Computed values

cubic RhBiTe (P213, no. 198), temperature: 300, grain: 50
functional: Boltzmann equation in PET-MAD (on a structure that the potential relaxed and DFT didn't)
average phonon thermal conductivity at 300 K from Boltzmann transport with an ML potential: 10.20 W/mK
largest eigenvalue of the κl tensor at 300 K (MLIP + BTE): 10.20 W/mK
κL along the lowest-κ direction at 300 K (MLIP, BTE): 10.2 W/mK
max-to-min anisotropy ratio of the phonon thermal conductivity at 300 K from BTE calculations with a machine-learned force field: 1.00
MLIP-BTE average κ_lat at 300 K with no isotope scattering: 10.30 W/mK
average phonon linewidth-to-frequency ratio at 300 K from the Boltzmann transport equation with a machine-learned interatomic potential: 0.4 %

delafossite CoCuO2 (R-3m, no. 166), temperature: 300, grain: 20
functional: Boltzmann equation in PET-MAD, on a structure that the potential relaxed and DFT didn't
average phonon thermal conductivity at 300 K from Boltzmann transport with an ML potential: 99.88 W/mK
largest eigenvalue of the κl tensor at 300 K (MLIP + BTE): 103.23 W/mK
κL along the lowest-κ direction at 300 K (MLIP, BTE): 98.21 W/mK
max-to-min anisotropy ratio of the phonon thermal conductivity at 300 K from BTE calculations with a machine-learned force field: 1.05
MLIP-BTE average κ_lat at 300 K with no isotope scattering: 102.35 W/mK
average phonon linewidth-to-frequency ratio at 300 K from the Boltzmann transport equation with a machine-learned interatomic potential: 1.2 %

Cs2RbSbO3 (P21), temperature: 300
functional: Boltzmann equation in PET-MAD, on a structure that the potential relaxed and DFT didn't
average phonon thermal conductivity at 300 K from Boltzmann transport with an ML potential: 0.50 W/mK
largest eigenvalue of the κl tensor at 300 K (MLIP + BTE): 0.54 W/mK
κL along the lowest-κ direction at 300 K (MLIP, BTE): 0.48 W/mK
max-to-min anisotropy ratio of the phonon thermal conductivity at 300 K from BTE calculations with a machine-learned force field: 1.12
MLIP-BTE average κ_lat at 300 K with no isotope scattering: 0.50 W/mK
average phonon linewidth-to-frequency ratio at 300 K from the Boltzmann transport equation with a machine-learned interatomic potential: 7.0 %

rhombohedral RhAlO3 (R3c, no. 161), temperature: 300, grain: 20
functional: Boltzmann equation in PET-MAD, on a structure that the potential relaxed and DFT didn't
average phonon thermal conductivity at 300 K from Boltzmann transport with an ML potential: 35.46 W/mK
largest eigenvalue of the κl tensor at 300 K (MLIP + BTE): 36.38 W/mK
κL along the lowest-κ direction at 300 K (MLIP, BTE): 35 W/mK
max-to-min anisotropy ratio of the phonon thermal conductivity at 300 K from BTE calculations with a machine-learned force field: 1.04
MLIP-BTE average κ_lat at 300 K with no isotope scattering: 35.48 W/mK
average phonon linewidth-to-frequency ratio at 300 K from the Boltzmann transport equation with a machine-learned interatomic potential: 0.6 %

tetragonal TiCu2Tl2S4 (P42/mcm, no. 132), temperature: 300
functional: Boltzmann equation in PET-MAD, on a structure that the potential relaxed and DFT didn't
average phonon thermal conductivity at 300 K from Boltzmann transport with an ML potential: 0.65 W/mK
largest eigenvalue of the κl tensor at 300 K (MLIP + BTE): 0.87 W/mK
κL along the lowest-κ direction at 300 K (MLIP, BTE): 0.20 W/mK
max-to-min anisotropy ratio of the phonon thermal conductivity at 300 K from BTE calculations with a machine-learned force field: 4.43
MLIP-BTE average κ_lat at 300 K with no isotope scattering: 0.65 W/mK
average phonon linewidth-to-frequency ratio at 300 K from the Boltzmann transport equation with a machine-learned interatomic potential: 6.0 %

rhombohedral Ga2In3KO8 (R-3m, no. 166), temperature: 300
functional: Boltzmann equation in PET-MAD, on a structure that the potential relaxed and DFT didn't
average phonon thermal conductivity at 300 K from Boltzmann transport with an ML potential: 10.80 W/mK
largest eigenvalue of the κl tensor at 300 K (MLIP + BTE): 13.09 W/mK
κL along the lowest-κ direction at 300 K (MLIP, BTE): 6.20 W/mK
max-to-min anisotropy ratio of the phonon thermal conductivity at 300 K from BTE calculations with a machine-learned force field: 2.11
MLIP-BTE average κ_lat at 300 K with no isotope scattering: 10.88 W/mK
average phonon linewidth-to-frequency ratio at 300 K from the Boltzmann transport equation with a machine-learned interatomic potential: 1.6 %

tetragonal UCs2O4 (I4/mmm, no. 139), temperature: 300
functional: Boltzmann equation in PET-OMat, on a structure that the potential relaxed and DFT didn't
average phonon thermal conductivity at 300 K from Boltzmann transport with an ML potential: 3.11 W/mK
largest eigenvalue of the κl tensor at 300 K (MLIP + BTE): 4.24 W/mK
κL along the lowest-κ direction at 300 K (MLIP, BTE): 0.83 W/mK
max-to-min anisotropy ratio of the phonon thermal conductivity at 300 K from BTE calculations with a machine-learned force field: 5.11
MLIP-BTE average κ_lat at 300 K with no isotope scattering: 3.12 W/mK
average phonon linewidth-to-frequency ratio at 300 K from the Boltzmann transport equation with a machine-learned interatomic potential: 3.3 %

tetragonal VScO4 (I41/amd, no. 141), temperature: 300
functional: Boltzmann equation in PET-MAD, on a structure that the potential relaxed and DFT didn't
average phonon thermal conductivity at 300 K from Boltzmann transport with an ML potential: 3.94 W/mK
largest eigenvalue of the κl tensor at 300 K (MLIP + BTE): 4.51 W/mK
κL along the lowest-κ direction at 300 K (MLIP, BTE): 3.65 W/mK
max-to-min anisotropy ratio of the phonon thermal conductivity at 300 K from BTE calculations with a machine-learned force field: 1.24
MLIP-BTE average κ_lat at 300 K with no isotope scattering: 3.94 W/mK
average phonon linewidth-to-frequency ratio at 300 K from the Boltzmann transport equation with a machine-learned interatomic potential: 3.8 %

Cs2BaP2 (P63/mmc), temperature: 300
functional: Boltzmann equation in PET-MAD, on a structure that the potential relaxed and DFT didn't
average phonon thermal conductivity at 300 K from Boltzmann transport with an ML potential: 1.04 W/mK
largest eigenvalue of the κl tensor at 300 K (MLIP + BTE): 1.10 W/mK
κL along the lowest-κ direction at 300 K (MLIP, BTE): 0.93 W/mK
max-to-min anisotropy ratio of the phonon thermal conductivity at 300 K from BTE calculations with a machine-learned force field: 1.19
MLIP-BTE average κ_lat at 300 K with no isotope scattering: 1.04 W/mK
average phonon linewidth-to-frequency ratio at 300 K from the Boltzmann transport equation with a machine-learned interatomic potential: 4.8 %

orthorhombic Ag3NaO2 (Ibam, no. 72), temperature: 300
functional: Boltzmann equation in PET-MAD, on a structure that the potential relaxed and DFT didn't
average phonon thermal conductivity at 300 K from Boltzmann transport with an ML potential: 2.47 W/mK
largest eigenvalue of the κl tensor at 300 K (MLIP + BTE): 3.75 W/mK
κL along the lowest-κ direction at 300 K (MLIP, BTE): 1.49 W/mK
max-to-min anisotropy ratio of the phonon thermal conductivity at 300 K from BTE calculations with a machine-learned force field: 2.52
MLIP-BTE average κ_lat at 300 K with no isotope scattering: 2.49 W/mK
average phonon linewidth-to-frequency ratio at 300 K from the Boltzmann transport equation with a machine-learned interatomic potential: 2.5 %

Li2SnO3 (C2/c), temperature: 300
functional: Boltzmann equation in PET-MAD, on a structure that the potential relaxed and DFT didn't
average phonon thermal conductivity at 300 K from Boltzmann transport with an ML potential: 1.93 W/mK
largest eigenvalue of the κl tensor at 300 K (MLIP + BTE): 2.16 W/mK
κL along the lowest-κ direction at 300 K (MLIP, BTE): 1.67 W/mK
max-to-min anisotropy ratio of the phonon thermal conductivity at 300 K from BTE calculations with a machine-learned force field: 1.29
MLIP-BTE average κ_lat at 300 K with no isotope scattering: 1.94 W/mK
average phonon linewidth-to-frequency ratio at 300 K from the Boltzmann transport equation with a machine-learned interatomic potential: 7.8 %

tetragonal SnIn2ZnN4 (I-42m, no. 121), temperature: 300
functional: Boltzmann equation in PET-MAD, on a structure that the potential relaxed and DFT didn't
average phonon thermal conductivity at 300 K from Boltzmann transport with an ML potential: 49.61 W/mK
largest eigenvalue of the κl tensor at 300 K (MLIP + BTE): 51.31 W/mK
κL along the lowest-κ direction at 300 K (MLIP, BTE): 48.77 W/mK
max-to-min anisotropy ratio of the phonon thermal conductivity at 300 K from BTE calculations with a machine-learned force field: 1.05
MLIP-BTE average κ_lat at 300 K with no isotope scattering: 53.44 W/mK
average phonon linewidth-to-frequency ratio at 300 K from the Boltzmann transport equation with a machine-learned interatomic potential: 0.4 %

rhombohedral perovskite AlLaO3, temperature: 300, grain: 20
functional: Boltzmann equation in PET-MAD, on a structure that the potential relaxed and DFT didn't
average phonon thermal conductivity at 300 K from Boltzmann transport with an ML potential: 11.68 W/mK
largest eigenvalue of the κl tensor at 300 K (MLIP + BTE): 12.79 W/mK
κL along the lowest-κ direction at 300 K (MLIP, BTE): 11.12 W/mK
max-to-min anisotropy ratio of the phonon thermal conductivity at 300 K from BTE calculations with a machine-learned force field: 1.15
MLIP-BTE average κ_lat at 300 K with no isotope scattering: 11.69 W/mK
average phonon linewidth-to-frequency ratio at 300 K from the Boltzmann transport equation with a machine-learned interatomic potential: 2.1 %
experimental value: thermal conductivity 0.32 W/(cm K), or 32 W/(m K) (single crystal, substrate at superconducting YBCO bolometer operating temperature)

Rb2Zn3S4 (C222), temperature: 300
functional: Boltzmann equation in PET-MAD, on a structure that the potential relaxed and DFT didn't
average phonon thermal conductivity at 300 K from Boltzmann transport with an ML potential: 1.25 W/mK
largest eigenvalue of the κl tensor at 300 K (MLIP + BTE): 1.48 W/mK
κL along the lowest-κ direction at 300 K (MLIP, BTE): 0.87 W/mK
max-to-min anisotropy ratio of the phonon thermal conductivity at 300 K from BTE calculations with a machine-learned force field: 1.70
MLIP-BTE average κ_lat at 300 K with no isotope scattering: 1.26 W/mK
average phonon linewidth-to-frequency ratio at 300 K from the Boltzmann transport equation with a machine-learned interatomic potential: 4.0 %

Rb2Cu2ZrSe4 (C2/m), temperature: 300
functional: Boltzmann equation in PET-MAD, on a structure that the potential relaxed and DFT didn't
average phonon thermal conductivity at 300 K from Boltzmann transport with an ML potential: 1.26 W/mK
largest eigenvalue of the κl tensor at 300 K (MLIP + BTE): 1.66 W/mK
κL along the lowest-κ direction at 300 K (MLIP, BTE): 0.78 W/mK
max-to-min anisotropy ratio of the phonon thermal conductivity at 300 K from BTE calculations with a machine-learned force field: 2.14
MLIP-BTE average κ_lat at 300 K with no isotope scattering: 1.26 W/mK
average phonon linewidth-to-frequency ratio at 300 K from the Boltzmann transport equation with a machine-learned interatomic potential: 4.8 %

cubic CaI2 (Fd-3m, no. 227), temperature: 300
functional: Boltzmann equation in PET-MAD, on a structure that the potential relaxed and DFT didn't
average phonon thermal conductivity at 300 K from Boltzmann transport with an ML potential: 1.22 W/mK
largest eigenvalue of the κl tensor at 300 K (MLIP + BTE): 1.22 W/mK
κL along the lowest-κ direction at 300 K (MLIP, BTE): 1.22 W/mK
max-to-min anisotropy ratio of the phonon thermal conductivity at 300 K from BTE calculations with a machine-learned force field: 1.00
MLIP-BTE average κ_lat at 300 K with no isotope scattering: 1.22 W/mK
average phonon linewidth-to-frequency ratio at 300 K from the Boltzmann transport equation with a machine-learned interatomic potential: 2.0 %

tetragonal URb4O5 (I4, no. 79), temperature: 300
functional: Boltzmann equation in PET-OMat, on a structure that the potential relaxed and DFT didn't
average phonon thermal conductivity at 300 K from Boltzmann transport with an ML potential: 1.59 W/mK
largest eigenvalue of the κl tensor at 300 K (MLIP + BTE): 1.75 W/mK
κL along the lowest-κ direction at 300 K (MLIP, BTE): 1.26 W/mK
max-to-min anisotropy ratio of the phonon thermal conductivity at 300 K from BTE calculations with a machine-learned force field: 1.40
MLIP-BTE average κ_lat at 300 K with no isotope scattering: 1.59 W/mK
average phonon linewidth-to-frequency ratio at 300 K from the Boltzmann transport equation with a machine-learned interatomic potential: 5.4 %

orthorhombic AgNa2Sb (Cmcm, no. 63), temperature: 300
functional: Boltzmann equation in PET-MAD, on a structure that the potential relaxed and DFT didn't
average phonon thermal conductivity at 300 K from Boltzmann transport with an ML potential: 1.29 W/mK
largest eigenvalue of the κl tensor at 300 K (MLIP + BTE): 1.75 W/mK
κL along the lowest-κ direction at 300 K (MLIP, BTE): 0.94 W/mK
max-to-min anisotropy ratio of the phonon thermal conductivity at 300 K from BTE calculations with a machine-learned force field: 1.85
MLIP-BTE average κ_lat at 300 K with no isotope scattering: 1.30 W/mK
average phonon linewidth-to-frequency ratio at 300 K from the Boltzmann transport equation with a machine-learned interatomic potential: 3.9 %

monoclinic CdMgTe2O6 (P21/c, no. 14), temperature: 300
functional: Boltzmann equation in PET-MAD, on a structure that the potential relaxed and DFT didn't
average phonon thermal conductivity at 300 K from Boltzmann transport with an ML potential: 3.25 W/mK
largest eigenvalue of the κl tensor at 300 K (MLIP + BTE): 3.62 W/mK
κL along the lowest-κ direction at 300 K (MLIP, BTE): 3.01 W/mK
max-to-min anisotropy ratio of the phonon thermal conductivity at 300 K from BTE calculations with a machine-learned force field: 1.20
MLIP-BTE average κ_lat at 300 K with no isotope scattering: 3.28 W/mK
average phonon linewidth-to-frequency ratio at 300 K from the Boltzmann transport equation with a machine-learned interatomic potential: 2.8 %

trigonal InBi2NaO6 (P3, no. 143), temperature: 300
functional: Boltzmann equation in PET-MAD, on a structure that the potential relaxed and DFT didn't
average phonon thermal conductivity at 300 K from Boltzmann transport with an ML potential: 2.85 W/mK
MLIP-BTE average κ_lat at 300 K with no isotope scattering: 2.85 W/mK
average phonon linewidth-to-frequency ratio at 300 K from the Boltzmann transport equation with a machine-learned interatomic potential: 3.3 %
fractional contribution of the wave-like channel to κph at T = 300 K from the BTE using a machine-learning potential (MLP): 18 %
four-phonon scattering fraction for heat-carrying phonons at 300 K (BTE, MLIP): 5 %
phonon MFP at 50% of cumulative κL at 300 K from the Boltzmann transport equation with an MLIP: 37.7 nm

α-GaF3, temperature: 300
functional: Boltzmann equation in PET-OMAD (on a structure that the potential relaxed and DFT didn't)
average phonon thermal conductivity at 300 K from Boltzmann transport with an ML potential: 8.70 W/mK
largest eigenvalue of the κl tensor at 300 K (MLIP + BTE): 11.20 W/mK
κL along the lowest-κ direction at 300 K (MLIP, BTE): 7.40 W/mK
max-to-min anisotropy ratio of the phonon thermal conductivity at 300 K from BTE calculations with a machine-learned force field: 1.51
MLIP-BTE average κ_lat at 300 K with no isotope scattering: 8.70 W/mK
average phonon linewidth-to-frequency ratio at 300 K from the Boltzmann transport equation with a machine-learned interatomic potential: 2.4 %

La2CeO5 (Imm2), temperature: 300
functional: Boltzmann equation in PET-OMat, on a structure that the potential relaxed and DFT didn't
average phonon thermal conductivity at 300 K from Boltzmann transport with an ML potential: 3.40 W/mK
largest eigenvalue of the κl tensor at 300 K (MLIP + BTE): 3.66 W/mK
κL along the lowest-κ direction at 300 K (MLIP, BTE): 2.90 W/mK
max-to-min anisotropy ratio of the phonon thermal conductivity at 300 K from BTE calculations with a machine-learned force field: 1.27
MLIP-BTE average κ_lat at 300 K with no isotope scattering: 3.40 W/mK
average phonon linewidth-to-frequency ratio at 300 K from the Boltzmann transport equation with a machine-learned interatomic potential: 3.6 %

monoclinic HgSr2S3 (C2/m, no. 12), temperature: 300
functional: Boltzmann equation in PET-MAD (on a structure that the potential relaxed and DFT didn't)
average phonon thermal conductivity at 300 K from Boltzmann transport with an ML potential: 3.50 W/mK
largest eigenvalue of the κl tensor at 300 K (MLIP + BTE): 4.70 W/mK
κL along the lowest-κ direction at 300 K (MLIP, BTE): 2.20 W/mK
max-to-min anisotropy ratio of the phonon thermal conductivity at 300 K from BTE calculations with a machine-learned force field: 2.13
MLIP-BTE average κ_lat at 300 K with no isotope scattering: 3.50 W/mK
average phonon linewidth-to-frequency ratio at 300 K from the Boltzmann transport equation with a machine-learned interatomic potential: 2.0 %

cubic TiCu3AgS4 (P-43m, no. 215), temperature: 300
functional: Boltzmann equation in PET-MAD, on a structure that the potential relaxed and DFT didn't
average phonon thermal conductivity at 300 K from Boltzmann transport with an ML potential: 0.89 W/mK
largest eigenvalue of the κl tensor at 300 K (MLIP + BTE): 0.89 W/mK
κL along the lowest-κ direction at 300 K (MLIP, BTE): 0.89 W/mK
max-to-min anisotropy ratio of the phonon thermal conductivity at 300 K from BTE calculations with a machine-learned force field: 1.00
MLIP-BTE average κ_lat at 300 K with no isotope scattering: 0.89 W/mK
average phonon linewidth-to-frequency ratio at 300 K from the Boltzmann transport equation with a machine-learned interatomic potential: 4.8 %